Calculated properties

When beta1-AlCu$_{3}$ is calculated with DFT (r2SCAN), the unit-cell volume is 193.6 Å³ and the number of formula units Z is 4.
When GaSm$_{3}$S$_{6}$ [No. 58] is calculated with DFT (r2SCAN), the unit-cell volume is 856.4 Å³ and the number of formula units Z is 4.
When K3Al12O4N10 [I-4m2] is calculated with r²SCAN+rVV10, the unit-cell volume is 701.2 Å³, the number of atoms in the cell is 58 and the volume per atom is 12.09 Å³.
When SrCuF4 [I4/mcm] is calculated with r²SCAN+U, the unit-cell volume is 338.9 Å³ and the number of formula units Z is 4.
When ReMgS$_{4}$ [No. 10] is calculated with DFT-PBEsol, the unit-cell volume is 104.2 Å³, the number of atoms in the cell is 6 and the volume per atom is 17.36 Å³.
We ran DFT-PBEsol on Hg$_{3}$MgSTe$_{3}$ [No. 8] and found that its unit-cell volume is 504.9 Å³ and its number of atoms in the cell is 16.
We ran rev-vdW-DF2 on MoNbS$_{4}$ [No. 6] and found that its unit-cell volume (6 atoms) is 110.2 Å³.
We ran r²SCAN+U on iron dioxide [No. 13] and found that its unit-cell volume is 115.2 Å³, its number of formula units Z is 4 and its volume per atom is 9.600 Å³.
We ran DFT (r2SCAN) on MoTa$_{7}$Sr$_{16}$O$_{24}$N$_{7}$F [No. 6] and found that its unit-cell volume (56 atoms) is 828.8 Å³.
When Ni5AlP [P4/mmm] is calculated with DFT (r2SCAN), the unit-cell volume (7 atoms) is 78.40 Å³.
When Ca2PtHgAs2 [Pmmn] is calculated with r²SCAN+rVV10, the unit-cell volume is 271.2 Å³ and the number of atoms in the cell is 12.
When FeNaAs$_{2}$O$_{7}$ [No. 14] is calculated with r²SCAN+U, the unit-cell volume (44 atoms) is 566.7 Å³.
When BeOHF [No. 5] is calculated with DFT (r2SCAN), the unit-cell volume is 147.5 Å³ and the number of formula units Z is 4.
We ran hybrid DFT (HSE06) on MgBiO$_{3}$ [No. 146] and found that its unit-cell volume (hexagonal axes, Z = 6) is 375.9 Å³.
We ran DFT (r2SCAN) on Zr$_{4}$NaC$_{2}$O$_{4}$ [No. 10] and found that its unit-cell volume (Z = 1) is 153.0 Å³.
We ran PET-OMAD-S (machine-learned potential) on NaCl-type tungsten mononitride and found that its unit-cell volume is 80.32 Å³ and its number of formula units Z is 4.
We ran DFT (LDA) on rock-salt SnSe [Fm-3m] and found that its unit-cell volume is 210.6 Å³, its number of atoms in the cell is 8 and its volume per atom is 26.32 Å³.
We ran DFT-PBEsol on CuCa$_{4}$O$_{5}$ [No. 87] and found that its unit-cell volume is 254.8 Å³ and its number of formula units Z is 2.
We ran DFT-PBEsol on Ag$_{5}$YAs [No. 123] and found that its unit-cell volume is 138.1 Å³ and its number of atoms in the cell is 7.
We ran SOGGA on Ni2Te [P63/mmc] and found that its unit-cell volume (6 atoms) is 89.29 Å³.
We ran LAK on L12 CrPt3 [Pm-3m] and found that its unit-cell volume is 61.92 Å³ and its number of formula units Z is 1.
We ran AM05 on Mg2CuAl [P63/mmc] and found that its unit-cell volume (8 atoms) is 138.6 Å³.
When TaSnS2Se2 [P-1] is calculated with rVV10, the unit-cell volume is 147.1 Å³ and the number of formula units Z is 1.
When InSe [R3m] is calculated with PBE+D3(BJ), the unit-cell volume (hexagonal axes) is 348.3 Å³ and the number of formula units Z is 6.
We ran hybrid DFT (HSE06) on barium metaniobate [No. 165] and found that its unit-cell volume is 280.6 Å³ and its number of atoms in the cell is 18.
When LuOH [No. 166] is calculated with DFT (r2SCAN), the unit-cell volume (hexagonal axes, 18 atoms) is 211.6 Å³.
When Al$_{4}$Ga$_{5}$ [No. 139] is calculated with DFT (r2SCAN), the unit-cell volume is 300.8 Å³, the number of atoms in the cell is 18 and the volume per atom is 16.71 Å³.
We ran hybrid DFT (HSE06) on CuRbC$_{2}$ [No. 131] and found that its unit-cell volume (Z = 2) is 207.9 Å³ and its volume per atom is 25.98 Å³.
When CdZnPbBeS$_{4}$ [No. 82] is calculated with PET-OMat-S (machine-learned potential), the unit-cell volume (Z = 2) is 361.6 Å³.
When V$_{2}$InLuO$_{8}$ [No. 119] is calculated with LDA+U, the unit-cell volume (24 atoms) is 289.0 Å³.
When Al$_{4}$GaAs$_{2}$P$_{3}$ [No. 1] is calculated with GFN1-xTB (tight binding), the unit-cell volume is 216.6 Å³ and the number of atoms in the cell is 10.
When O'-form phosphorus(V) oxide is calculated with DFT (r2SCAN), the unit-cell volume (Z = 4) is 328.4 Å³.